Simulation summary

We ran r2SCAN+U on V2(PO4)(P2O7) (P-1, no. 2) and found that its hole effective mass at 21° from [10−1] is 11 m_e and its effective hole mass at 9 degrees from the direction perpendicular to the a–c plane is 14 m_e.
We ran r2SCAN+rVV10 with HSE06 band edges on the point defect Se_Hg in BaHgSe2 (Pmc2_1, no. 26) (site 2b at 0.5 0.35 0.84) (remark: further charges may be stable) and found that its ZPL (e⁻ capture at q = +1) is 1.04 eV, its lattice reorganization energy λ (e⁻ capture, initial q = +1) is 0.42 eV, its mean energy of the phonons coupled to electron capture by a center of charge +1 is 16 meV, its classical barrier for nonradiative electron capture in the +1 charge state is 0.22 eV, its PL peak position for radiative electron capture by the +1 charge state is 0.61 eV and its luminescence band width at 300 K for capture of an electron by the defect with charge +1 is 0.35 eV.
We ran DFT (r2SCAN) on Ca3Y3Pt4 (Amm2, no. 38) and found that its ρλ along the worst axis is 28.7 ×10⁻¹⁶ Ω m².
When Ca4CoNi3Ga8 (Cm, no. 8) is calculated with SG4, the calculated Eg is 0.00 eV.
When YIrGe2(001) surface (Immm, no. 71) (half a layer of Y termination above 2 Ge) is calculated with DFT (r2SCAN), the out-of-plane displacement of outer yttrium atoms (positive away from the slab centre) is -0.42 Å.
When YNb3(PO4)6 (R3, no. 146) is calculated with DFT (r2SCAN), the elastic stiffness constant C11 is 123 GPa, the elastic stiffness constant C12 is 29.6 GPa, the elastic stiffness constant C13 is 39.8 GPa, the elastic stiffness constant C33 is 61.9 GPa, the elastic stiffness constant C44 is 48.0 GPa and the elastic stiffness constant C14 is -13.7 GPa.
We ran r2SCAN+U on ZnMnSnO4 (P4122) and found that its E_above_hull is 11 meV per atom, its ρ_calc is 5.97 g cm⁻³ and its formation energy E_f calculated with spin–orbit coupling (SOC) is -1.892 eV/atom.
We ran r2SCAN+rVV10 on VWSe2S2 (P-6m2, no. 187) (at 300 K) and found that its median group velocity vg of the heat carriers in the direction of maximum thermal conductivity is 2.4 km s⁻¹ and its median lifetime of heat-carrying phonons along the direction of highest thermal conductivity is 47 ps.
When BaCo2(AsO4)2 (R-3, no. 148) is calculated with hybrid DFT (HSE06), the calculated lowest direct bandgap is 4.20 eV.
We ran r2SCAN+U+rVV10 on RbMoCl6 (Cm, no. 8) and found that its electron effective mass me* at 4° from the (001) normal is 2.1 m_e, its me*[010] is 3.4 m_e and its electron mass 4° off the a-axis is 3.5 m_e.
When holes in LiMo2O5(AsO4) (Pmmn) is calculated with r2SCAN + spin-orbit coupling, the maximum S²σ/τ at 300 K is 12 ×10¹⁰ W/(m K² s), the maximum S²σ/τ at 600 K is 22 ×10¹⁰ W/(m K² s) and the maximum S²σ/τ at 900 K is 27 ×10¹⁰ W/(m K² s).
We ran HSE06 + spin-orbit coupling on holes in GaMoO4F (P4/nmm, no. 129) and found that its Seebeck coefficient α for a doping density of 1e+18/cm³ at 600 K is 706 uV/K, its Seebeck coefficient α for a doping density of 1e+19/cm³ at 600 K is 508 uV/K, its Seebeck coefficient α for a doping density of 1e+20/cm³ at 600 K is 314 uV/K and its Seebeck coefficient α for a doping density of 1e+21/cm³ at 600 K is 150 uV/K.
We ran r2SCAN+rVV10 on CsNdCdTe3 (Cmcm) (at 300 K) and found that its median free path of the heat carriers is 14 nm, its median group speed of heat-conducting phonon modes is 1.3 km s⁻¹ and its τ_median of heat-conducting phonons is 11 ps.
When La2YIn3S6 (C2/m, no. 12) (+0.75% biaxial strain in the (010) plane) is calculated with DFT (PBEsol), the me* is 0.76 m_e.
We ran r2SCAN+rVV10 on a-(In2O3)0.266(SnO2)0.506(WO3)0.228 (remark: a learned potential made the glass) and found that its constant-volume specific heat (harmonic approximation, 500 K) is 0.412 J g⁻¹ K⁻¹ and its constant-volume specific heat (harmonic approximation, 600 K) is 0.425 J g⁻¹ K⁻¹.
When Y3CrO6 (R-3, no. 148) is calculated with r2SCAN+U, the incompressibility is 161 GPa.
When C8H10Br2CdN6O2 (P-1) is calculated with r2SCAN+rVV10 shifted to the HSE06 gap, the index of refraction at 589 nm for light polarized 23° from the c-axis is 1.72, the refractive index at 589 nm for light polarized at 16° to b is 1.82 and the index of refraction at 589 nm along a principal axis tilted 13° from a is 1.97.
We ran DFT (r2SCAN) on Ti2FeCoIr2In2 (P-4m2) and found that its shortest Co–In distance is 2.70 Å, its shortest Ir–In distance is 2.70 Å, its shortest Ti–Fe distance is 2.70 Å and its shortest Ti–Ir distance is 2.70 Å.
When HfCuAl2 (P4/mmm) is calculated with PET-OMat-S (machine-learned potential), the V/N is 16.1 A^3/atom.
We ran HSE06+D3 on YScO3 (R-3) and found that its formation energy from the elements is -3.77 eV/atom.
We ran the study of adsorption in HSE06 (starting from r2SCAN's structures) on Pd3P(101) surface (Pnma, no. 62) and found that its energy of adsorption of OH from the Heyd–Scuseria–Ernzerhof (HSE06) functional is 0.30 eV, its E_ads(O) from HSE06 is 0.79 eV and its HSE06 adsorption energy of O relative to that of OH is 0.49 eV.
When holes in Na2CS3 (C2/c, no. 15) is calculated with HSE06 + spin-orbit coupling, the Seebeck coefficient α for a doping density of 1e+18/cm³ at 300 K is 656 uV/K, the Seebeck coefficient α for a doping density of 1e+19/cm³ at 300 K is 458 uV/K, the Seebeck coefficient α for a doping density of 1e+20/cm³ at 300 K is 260 uV/K and the Seebeck coefficient α for a doping density of 1e+21/cm³ at 300 K is 72 uV/K.
When Cd3O2F2 (P2_1/c, no. 14) is calculated with DFT (r2SCAN), the me* is 0.28 m_e.
When Mg12Ga6Al (R-3, no. 148) is calculated with DFT (r2SCAN), the number of electrons in occupied 4s states per Ga atom is 1.6, the centre of gravity of the occupied Ga 4s states with respect to the Fermi energy is -5.90 eV, the number of electrons in occupied 4p states per Ga atom is 2.9, the centre of gravity of the occupied Ga 4p states with respect to the Fermi energy is -2.92 eV, the number of electrons in occupied 3p states per Al atom is 3.5 and the centre of gravity of the occupied Al 3p states with respect to the Fermi energy is -2.52 eV.